Computed values

At the DFT-HSE06 level, CaYAl3O7 (P21, monoclinic) shows a calculated E_gap of 5.97 eV.

At the DFT-HSE06 level, Cd6S2SeTe3 (P3m1) (-1.6% biaxial strain in the (10-10) plane) shows a calculated E_gap of 0.86 eV.